## AgCuZrS3 (Cmcm)
DFT (r2SCAN) results
unit cell volume (Z = 4): 446.6 Å³

## BaZn$_{2}$Sb$_{2}$ (I4/mmm, No. 139)
DFT (r2SCAN) results
unit cell volume: 277.2 Å³
number of formula units Z: 2

## α-CoV2O6 (C2/m)
r²SCAN+U results
conventional cell volume (Z = 2): 201.1 Å³

## Tl$_{2}$MgSiO$_{4}$ (Pc, No. 7)
DFT (r2SCAN) results
cell volume (16 atoms): 246.7 Å³
volume per atom: 15.42 Å³

## cubic Na$_{2}$S
PBE+D3 results
volume of the conventional unit cell: 267.1 Å³
number of formula units Z: 4

## B-type Lu$_{2}$O$_{3}$
PET-OMat-S (machine-learned potential) results
cell volume: 385.2 Å³
number of formula units Z: 6

## Rb$_{2}$AsH (Cmcm, No. 63)
r²SCAN+rVV10 results
conventional cell volume (16 atoms): 562.4 Å³

## Hg4TeSe2S (I-42m)
DFT (r2SCAN) results
unit cell volume: 482.9 Å³
number of formula units Z: 2

## Ag$_{5}$Te$_{2}$Cl (C2/m, No. 12)
hybrid DFT (HSE06) results
cell volume (Z = 2): 433.8 Å³
volume per atom: 27.11 Å³

## Ir$_{3}$Ni$_{3}$GeSi$_{5}$ (Pmm2, No. 25)
DFT (r2SCAN) results
volume of the conventional unit cell (Z = 1): 153.6 Å³

## Al2PAs (R3m)
PET-OMAD-S (machine-learned potential) results
cell volume (hexagonal axes): 259.6 Å³
number of atoms in the cell: 12

## Ca$_{3}$N$_{2}$ (P6$_{3}$/mmc, No. 194)
DFT (r2SCAN) results
unit cell volume (10 atoms): 191.1 Å³